[r2SCAN+rVV10] Mg2Rh in No. 139: contribution of {001} to the surface area of the equilibrium crystal shape (ECS) = 39 %